Computed values

non-crystalline HfO2-TiO2-ZrO2 (24 mol% TiO2 and 22 mol% ZrO2, balance HfO2) by r²SCAN with HSE06's shift (remark: a learned potential made the glass) -> theoretical optical band gap Eg from the Tauc plot 4.357 eV, refractive index at 633 nm 2.194
La4Bi2O9 (P1, #1) by r2SCAN -> single-crystal elastic constant C11 97.4 GPa, single-crystal elastic constant C12 28.1 GPa, single-crystal elastic constant C13 36.5 GPa, single-crystal elastic constant C22 115 GPa, single-crystal elastic constant C23 44.4 GPa, single-crystal elastic constant C33 107 GPa